Simulation summary

With BSE on r²SCAN, we obtain for MgCaF4 (#15) a fluorine K-edge XANES linear dichroic signal of 1.44 Mb and a BSE depth of the lowest-energy F K-edge XAS peak below the CBM of 1.4 eV.